Computed values

compound & symmetry & case & functional & remark & result \\
\hline
MgNi2RuC & P4/mmm & - & DFT (r2SCAN) & - & E_above_hull 11 meV atom⁻¹; E$_{coh}$ per atom 5.10 eV atom⁻¹; DOS at the Fermi level 0.12 per eV per atom; band-structure Sommerfeld coefficient γ$_{band}$ 1.45 mJ/(mol K²); density 7.34 g/cm3 \\
vanadium titanium molybdenum sulfide (VTiMoS$_6$) & P3m1 & fixed WTiMoS$_6$ cell & PBEsol+DMFT & - & γ$_{el}$ 12.600 mJ/(mol K²) \\
Ba2ScCmO6 & Fm-3m & - & DFT (r2SCAN) & - & E_above_hull 12 meV atom⁻¹; E$_{coh}$ per atom 5.98 eV atom⁻¹; DOS at the Fermi level 0.25 per eV per atom; band-structure Sommerfeld coefficient γ$_{band}$ 0.70 ×10⁻⁴ k_B/K per atom; density 7.22 g/cm3; total magnetic moment 5 μB per formula unit \\
PmTb2In3Te6 & C2/m & - & r²SCAN+rVV10 & 4f levels left out & E_above_hull 25 meV atom⁻¹; DOS at the Fermi level 0.02 per eV per atom; band-structure Sommerfeld coefficient γ$_{band}$ 0.6 mJ/(mol K²); density 6.46 g/cm3; formation energy with SOC -1.132 eV atom⁻¹ \\